crystal; space group; case; method; remark; result
CrMoRu6; No. 187; under uniaxial strain of +3% in the [11-20] direction, other dimensions fixed; r2SCAN; -; calculated energy gap 0.00 eV
Cu2HgO4; I41/a; at 300 K; r2SCAN; -; "κ_ph ∥ a 4.8 W m-1 K-1; lattice thermal conductivity along the b axis 4.8 W m-1 K-1; lattice thermal conductivity along the c axis 6.6 W m-1 K-1"
Sc2VMoC4; P63/mmc; -; PBEsol; -; net magnetization 0.00 Bohr magnetons per atom
orthorhombic V3B4(001) on top of cubic CdS(100); -; -; r²SCAN+rVV10; -; "smallest cross-interface atomic separation 2.14 angstrom; interface dipole potential -1.92 eV"
Ca2Sn; Fm-3m; on the lattice of Ca2Ge; PBEsol; without LO-TO splitting; ω_max(Γ) 207 1/cm
SiGe5O12; No. 8; -; PBEsol; -; m_e* 0.45 m_e
a-As13Sb22P10Se55; -; -; r²SCAN+rVV10; a learned potential made the glass; "gravimetric density 4.679 g cm⁻³; tensile modulus 18.418 GPa; mean coordination number ⟨r⟩ 2.493; average bond length 2.514 angstrom; formation energy -0.094 eV/atom"
Mg2FeO2(BO3); Pbam; -; r²SCAN+U; without LO-TO splitting; ω_max(Γ) 1345 1/cm
K2MgNp2Se6; No. 12; -; r²SCAN+rVV10; -; "E above hull 30 meV/atom; cohesive energy (E_coh) 4.28 eV/atom; volumetric mass density 5.22 g cm⁻³; energy of formation including the spin-orbit interaction -1.573 eV/atom"
orthorhombic Sr2ScGaO5; -; V_{O} defect, Wyck. 8c, x/a = 0.01, y/b = 0.75, z/c = 0.25; r²SCAN with HSE06 band edges; further charges may be stable; "number of unpaired electrons in the +2 charge state 0.00; number of unpaired electrons in the +1 charge state 1; number of unpaired electrons in the 0 charge state 0.00"
ferroelectric LiNbO3; No. 161; B_{Li} defect, at the defect's most favorable μ limit; r²SCAN with HSE06 band edges; further charges may be stable; formation energy with the Fermi level at midgap -1.37 eV
Zn8Be8Ge16PN31; No. 1; -; B3LYP; -; formation enthalpy -0.33 eV/atom
Y2NiPtO6; No. 14; -; HSE06; -; "calculated direct gap E_g^dir 3.65 eV; calculated E_g (with SOC) 3.47 eV"
Y2PdPt3Ga4; No. 115; -; r2SCAN; -; worst-axis ρ_0λ 40.7 ×10⁻¹⁶ Ω m²
Zr3TaSe8; No. 164; -; rev-vdW-DF2; -; density of states within about 0.4 eV of the Fermi energy 0.290 states/eV per atom
Ta8Sn; No. 164; -; r2SCAN; -; formation enthalpy 0.00 eV/atom
Ag2Au5Al2; C2/m; -; r2SCAN; -; "shear modulus of elasticity 29.3 GPa; tensile modulus 81.0 GPa; Poisson's ratio σ 0.38; volumetric mass density 13.4 g cm⁻³; bulk modulus of elasticity 112 GPa; A_U 0.49"
W2CoPt; No. 139; -; r2SCAN; -; "imaginary part of the interband dielectric function at 0.5 eV 83; imaginary part of the interband dielectric function at 0.75 eV 73; imaginary part of the interband dielectric function at 1 eV 43; imaginary part of the interband dielectric function at 1.25 eV 38; imaginary part of the interband dielectric function at 1.5 eV 45; imaginary part of the interband dielectric function at 2 eV 27"
KEuPdO3; No. 12; (201) surface, outermost layer O, subsurface Eu, from the bulk band edges; HSE06; -; CBM depth below vacuum 3.08 eV
Ta2V3Fe; No. 166; -; PET-OMat-S (machine-learned potential); -; min. optical phonon freq. at Γ (imag. as negative) 146.4 1/cm
Ba2PtPdSi4; Amm2; -; MACE-MPA-0 (machine-learned potential); -; formation enthalpy -0.60 eV/atom
Zr6Al2GaC3; No. 12; -; r2SCAN; -; V/N 17.2 Å³ per atom
La2Fe3Ni; No. 166; -; r2SCAN; -; formation enthalpy 0.13 eV/atom
Sc4IrAl3; No. 47; (011) surface; r2SCAN; -; γ_surf 1.62 J m⁻²
C8H5NO8U; No. 15; -; r²SCAN+rVV10; -; "number of 5f electrons per uranium atom in filled states 2.6; centre of gravity of the occupied U 5f states with respect to the top of the valence band -1.66 eV; number of 2p electrons per carbon atom in filled states 2.4; centre of gravity of the occupied C 2p states with respect to the top of the valence band -5.24 eV; number of 2p electrons per oxygen atom in filled states 4.5; centre of gravity of the occupied O 2p states with respect to the top of the valence band -2.80 eV"
ZrV3O9; No. 4; -; r²SCAN+U; the magnetic order is undecided; net magnetization 0.08 Bohr magnetons per atom
Ca2IrSn2; No. 12; -; r2SCAN; -; K_0 61 GPa
Cs3CmSb2O6; No. 164; -; r2SCAN; -; "average Bader volume of Cs 34.4 Å^3; Bader basin volume averaged over Cm sites 17.5 Å^3; average Bader volume of Sb 28.4 Å^3; average Bader volume of O 16.3 Å^3"
ordered SnTe0.75S0.25; No. 166; -; r²SCAN+rVV10; -; "reflectance (λ = 450 nm) 70 %; reflectance (λ = 550 nm) 70 %; reflectance (λ = 633 nm) 69 %; reflectance (λ = 650 nm) 68 %"
GeSb2Te4; No. 160; -; r²SCAN+rVV10; -; "pressure derivative of the band gap -141 meV/GPa; calculated hydrostatic deformation potential of the gap (dE_g/dlnV) 4.31 eV; calculated a_V (lowest direct gap) 4.39 eV; bulk modulus of elasticity 30.6 GPa"
GaTiTaO6; No. 102; -; DD-r²SCANH with spin-orbit coupling; -; calculated energy gap 4.04 eV
PtSeS/GaGeTe bilayer; -; -; r²SCAN+rVV10 with HSE06 band edges; -; conduction band lineup (PtSeS measured from GaGeTe) -0.733 eV